First-principles data

We ran PET-OMat-S (machine-learned potential) on Ta₆AlSiC₄ (P-6m2) and found that its unit-cell volume is 158.2 Å³, its number of atoms in the cell is 12 and its volume per atom is 13.18 Å³.

When Lu₂Cu₂Se₃S (P2₁) is calculated with r²SCAN+D4, the unit-cell volume is 310.9 Å³ and the number of atoms in the cell is 16.